| Compound | Symmetry | Functional | Result |
|---|---|---|---|
| Cd2MgZnS2Se2 | Fmm2, #42 | DFT-PBE | unit cell volume 816.7 Å³; number of formula units Z 4 |
| ordered CoP0.5As0.5 | P-6m2, #187 | DFT (LDA) | unit cell volume (4 atoms) 48.61 Å³ |
| VNBr | Cmmm | PET-OMat-S (machine-learned potential) | conventional cell volume 181.9 Å³; number of formula units Z 4 |
| IrCu3 | P-6m2, #187 | MACE-MPA-0 (machine-learned potential) | volume of the unit cell 51.35 Å³; number of atoms in the cell 4 |
| Ti5In4Si | P4/mmm, #123 | DFT-PBEsol | volume of the unit cell 175.5 Å³; number of atoms in the cell 10 |
| HgIn2Te4 | I-42m | HSEsol | unit cell volume (Z = 2) 479.1 Å³; volume per atom 34.22 Å³ |
| FeInV2O8 | C2/m, #12 | r2SCAN+U | conventional cell volume 305.8 Å³; number of formula units Z 2; volume per atom 12.74 Å³ |
| Sr2BeO3 | C2/c, #15 | DFT (r2SCAN) | unit-cell volume (24 atoms) 352.6 Å³; volume per atom 14.69 Å³ |
| BaSiAs2S6 | P2_1/c, #14 | DFT (r2SCAN) | unit-cell volume 1095 Å³; number of atoms in the cell 40 |
| LaAu2Si2 | I4/mmm, #139 | DFT-PBE | unit cell volume 198.3 Å³; number of atoms in the cell 10; volume per atom 19.83 Å³ |
| CdPbSnSe3 | P3m1, #156 | PET-OMAD-S (machine-learned potential) | unit cell volume (Z = 1) 153.6 Å³ |
| ScPdAl | P-62m, #189 | DFT (r2SCAN) | conventional cell volume (9 atoms) 157.3 Å³; volume per atom 17.48 Å³ |